r2SCAN predicts that Zn(AsF₆)F (Imma) has an elastic constant (C11) of 88.6 GPa, an elastic constant (C12) of 20.0 GPa, an elastic constant (C13) of 9.9 GPa, an elastic constant (C22) of 63.8 GPa, an elastic constant (C23) of 14.3 GPa and an elastic constant (C33) of 9.5 GPa.

r2SCAN predicts that PdCuSn₄ (I4/mcm) has a states at the Fermi level per eV per atom of its element (Pd 4d) of 0.23, a states at the Fermi level per eV per atom of its element (Cu 3d) of 0.085, a states at the Fermi level per eV per atom of its element (Sn 5s) of 0.11 and a states at the Fermi level per eV per atom of its element (Sn 5p) of 0.29.

r²SCAN+U gives barbosalite (Fe₃(PO₄)₂(OH)₂) a bulk over shear modulus of 2.04, a longitudinal sound speed of 6.84 km/s, a transverse sound speed of 3.73 km/s, a mean sound speed of 4.16 km/s, a Debye temperature of 565 K and a minimum lattice thermal conductivity of 1.7 W/(m K).

r2SCAN predicts that Y₅Zr₄Co₄ (I4/m) has a volume of 22.4 Å³ per atom.

r2SCAN gives BaIrSnGe (P4/nmm) an interband ε2 (0.5 eV) of 8.1, an interband ε2 (0.75 eV) of 11, an interband ε2 (1 eV) of 15, an interband ε2 (1.25 eV) of 18, an interband ε2 (1.5 eV) of 19 and an interband ε2 (2 eV) of 13.

r²SCAN+rVV10 gives C20H24N8O6S6 (P-1) an electrons per atom (filled shells, C 2p) of 2.5, a band centre from the valence band top (filled shells, C 2p) of -6.43 eV, an electrons per atom (filled shells, H 1s) of 0.5, a band centre from the valence band top (filled shells, H 1s) of -8.52 eV, an electrons per atom (filled shells, O 2p) of 4.8 and a band centre from the valence band top (filled shells, O 2p) of -5.51 eV.

PBEsol predicts that Lu2YAlO6 (R-3) has a lowest optical phonon at the zone centre (negative if imaginary) of 118.1 cm⁻¹, a mean electronic relative permittivity of 4.213, a mean lattice thermal conductivity at 300 K of 8.312 W/(m K), a lattice thermal conductivity across the c axis at 300 K of 9.498 W/(m K), a lattice thermal conductivity along the c axis at 300 K of 5.939 W/(m K) and a mean lattice thermal conductivity at 300 K with a single isotope of each element of 8.313 W/(m K).

r2SCAN predicts that U₃Si₂C₂ (0 0 1) (I4/mmm) (terminated by U over Si, U and C and, on the other side, terminated by Si over U and C) has a mean surface energy of 1.83 J/m² and a mean tensile surface stress averaged over directions of 1.4 N/m.

HSE06 predicts that ordered Ga₀.₄Al₀.₆N (Imm2) (+4.5% shear deformation between [001] and [100]) has a mean distance to the nearest neighbour of 1.888 Å, a shortest distance from Al to its first shell of neighbours of 1.873 Å and a longest distance from Al to its first shell of neighbours of 1.915 Å.

HSE06 gives LiHBrCl (Cm) a computed least direct gap of 6.26 eV, a computed band gap with spin-orbit coupling of 6.12 eV and a computed least direct gap with spin-orbit coupling of 6.12 eV.

HSE06 predicts that Ba₂V₃(PF₆)F₁₈ (R3) (NSP calculation) has a computed band gap of 5.05 eV.

HSE06 gives tin interstitial migration in hexagonal BN (charge state 0, unpaired electrons: 2) a migration barrier (within the (0 0 1) plane) of 0.00 eV.